Computed values

KGeP in P6$_3$mc, (10-10)-oriented surface / r²SCAN / specific surface energy 0.5 J/m^2
SrBiBS$_4$ in C2/m / r2SCAN+rVV10 / computed VBM–CBM gap 1.9 eV
Bi$_5$O$_7$F in C2/m / r2SCAN+rVV10 shifted to the HSE06 gap / refractive index n for 589 nm light polarised at 16° to the c axis 2.33 / real part of the refractive index at 589 nm with the electric field 11° off the a axis 2.36 / refractive index n$_b$ at 589 nm 2.39
vanadium sesquioxide in Iba2 / r2SCAN+U / computed VBM–CBM gap 0.9 eV; vs observed: V2O3 (monoclinic, C2/c): optical gap 0.66 eV (low-temperature insulating phase)
C5H2AgN5 in Pna21 / r2SCAN+rVV10 / conduction-band effective mass 5.40 m0
delafossite RhPdO$_2$ / optB88-vdW / mean density of states in a window of roughly ±0.4 eV centred on E$_F$ 0.286 states/eV per atom
PoSeS in P2$_1$/m / r2SCAN+rVV10 / conduction-band effective mass 0.16 m0
Tl$_3$YAc$_2$Se$_6$ in C2/m / r2SCAN+rVV10 / ⟨q$_{Bader}$⟩(Tl) 0.56 e / ⟨q$_{Bader}$⟩(Y) 1.96 e / ⟨q$_{Bader}$⟩(Ac) 1.99 e / ⟨q$_{Bader}$⟩(Se) -1.27 e
AlGe3N5 in C2/m / r²SCAN / heat of formation -0.4 eV/atom
CsIn$_2$ in Imma / r2SCAN+D3(BJ)-ATM / heat of formation -0.2 eV/atom
F6 K2 Pd1 Rb1 in P21/c / r²SCAN / Pd magnetic moment 0.61 Bohr magnetons
Hf$_5$Ru$_6$Zn in Immm / r²SCAN / N(E$_F$) 0.39 per eV per atom
GaAlN$_2$ in P3m1, electrons / HSE06 + SOC / Seebeck coefficient at 900 K and a carrier concentration of 1e+18 cm⁻³ -462 μV/K / Seebeck coefficient at 900 K and a carrier concentration of 1e+19 cm⁻³ -268 μV/K / Seebeck coefficient at 900 K and a carrier concentration of 1e+20 cm⁻³ -104 μV/K
Ba$_3$Mg$_2$Au$_4$In$_2$ in P-3m1 / r²SCAN / average atomic basin volume of barium from Bader analysis 28.9 Å^3 / average atomic basin volume of magnesium from Bader analysis 10.5 Å^3 / average atomic basin volume of gold from Bader analysis 41.4 Å^3 / average atomic basin volume of indium from Bader analysis 29.0 Å^3
Ba$_2$SnN$_2$ in Cmce / r²SCAN / solar absorptance of an opaque sample 71 % / visible transmittance T$_{vis}$ at a film thickness of 10 nm 60 % / width of the energy range where the principal components of Re ε differ in sign 0.66 eV / mean imaginary dielectric constant ε₂ due to interband transitions at wavelengths of 800 to 2500 nm 2.4
Hf$_2$ZrNi$_4$Bi$_2$Sb$_2$ in I-42m, electrons / HSE06 + SOC / Seebeck coefficient at 300 K and a carrier concentration of 1e+18 cm⁻³ -496 μV/K / Seebeck coefficient at 300 K and a carrier concentration of 1e+19 cm⁻³ -306 μV/K / Seebeck coefficient at 300 K and a carrier concentration of 1e+20 cm⁻³ -148 μV/K / Seebeck coefficient at 300 K and a carrier concentration of 1e+21 cm⁻³ -47 μV/K